monoclinic CoCu₂ (P2/m) by GGA-PBEsol => unit cell volume 66.24 Å³, number of formula units Z 2
MnGeP₂ chalcopyrite by vdW-DF3-opt2 => unit cell volume (Z = 4) 317.4 Å³